First-principles data

We ran EAM (force field) on W<sub>7</sub>Ta (P-4m2, No. 115) and found that its unit cell volume is 134.5 Å³ and its number of formula units Z is 1.
We ran r²SCAN on RbNaSiO<sub>3</sub> (P2<sub>1</sub>, No. 4) and found that its unit cell volume (Z = 2) is 176.3 Å³ and its volume per atom is 14.69 Å³.
We ran r²SCAN on La<sub>3</sub>Co<sub>2</sub>Ge<sub>3</sub> (Cmcm, No. 63) and found that its unit cell volume is 724.5 Å³ and its number of formula units Z is 4.
We ran PBEsol+D3 on C<sub>14</sub>H<sub>10</sub>N<sub>2</sub> (P2<sub>1</sub>/c, No. 14) and found that its unit cell volume (Z = 2) is 441.4 Å³.
When antimony tritelluride (R-3m, No. 166) is calculated with PBE+D3(BJ), the unit cell volume (hexagonal axes) is 472.4 Å³ and the number of formula units Z is 3.
We ran GGA-PBEsol on GaAl<sub>5</sub>Sb<sub>5</sub>As (Pm, No. 6) and found that its unit cell volume is 337.4 Å³, its number of formula units Z is 1 and its volume per atom is 28.12 Å³.
When Hf<sub>6</sub>RuSi<sub>2</sub> (P-62m, No. 189) is calculated with r²SCAN, the unit cell volume (9 atoms) is 170.7 Å³.
When Ta<sub>2</sub>Sn (I4/mmm, No. 139) is calculated with MACE-MPA-0 (machine-learned potential), the unit cell volume (Z = 2) is 113.5 Å³.
We ran PBE+D3(BJ) on the hafnium molybdenum rhenium sulfide HfMo2ReS8 (P3m1, No. 156) and found that its unit cell volume is 218.3 Å³, its number of atoms in the cell is 12 and its volume per atom is 18.19 Å³.
When LaBi<sub>2</sub>ScO<sub>6</sub> (Pc, No. 7) is calculated with r²SCAN+rVV10, the unit cell volume (Z = 2) is 296.0 Å³ and the volume per atom is 14.80 Å³.
When MgHgTe<sub>2</sub> (Aem2, No. 39) is calculated with SevenNet-0 (machine-learned potential), the unit cell volume is 1144 Å³ and the number of atoms in the cell is 32.
When Y<sub>6</sub>Rh<sub>5</sub>Cu (Cmmm, No. 65) is calculated with r²SCAN, the unit cell volume (Z = 2) is 481.7 Å³ and the volume per atom is 20.07 Å³.